r²SCAN+rVV10 run on MgAl2S4/SnSe2 heterobilayer finished: binding energy = 12.2 meV/Å², spacing = 3.57 Å, interface dipole = -0.0596 eV
r²SCAN+rVV10 run on InSe on CdI2 finished: binding energy = 10.25 meV/Å², spacing = 3.668 Å, interface dipole = 0.061 eV
r²SCAN+rVV10 run on WSe2/GeH heterobilayer finished: binding energy = 10.00 meV/Å², spacing = 2.711 Å, interface dipole = -0.006 eV
r²SCAN+rVV10 run on MgPSe3/InSe heterobilayer finished: binding energy = 11.54 meV/Å², spacing = 3.521 Å, interface dipole = -0.05 eV
r²SCAN+rVV10 run on GaGeTe on SnSe finished: binding energy = 17.7 meV/Å², spacing = 3.54 Å, interface dipole = -0.111 eV
r²SCAN+rVV10 run on ZrSeS/antimonene heterobilayer (remark: unreliable, as it has next to no gap) finished: binding energy = 12.9 meV/Å², spacing = 3.47 Å, interface dipole = 0.222 eV
r²SCAN+rVV10 run on Sb2Te2Se on In2Se3-tet finished: binding energy = 13.67 meV/Å², spacing = 3.543 Å, interface dipole = -0.102 eV
r²SCAN+rVV10 run on HgI2/ZrS3 heterobilayer finished: binding energy = 10.78 meV/Å², spacing = 3.549 Å, interface dipole = 0.004 eV
r²SCAN+rVV10 run on HfNBr/In2Se3-tet heterobilayer finished: binding energy = 12.5 meV/Å², spacing = 3.54 Å, interface dipole = -0.0599 eV
r²SCAN+rVV10 run on SnSe/PtSe2 heterobilayer finished: binding energy = 21.18 meV/Å², spacing = 3.22 Å, interface dipole = -0.288 eV
r²SCAN+rVV10 run on GeSe/SnSe2 heterobilayer (remark: unreliable, as it has next to no gap) finished: binding energy = 18.55 meV/Å², spacing = 3.303 Å, interface dipole = -0.503 eV
r²SCAN+rVV10 run on WSSe/PtSeTe heterobilayer finished: binding energy = 15.82 meV/Å², spacing = 3.704 Å, interface dipole = 0.001 eV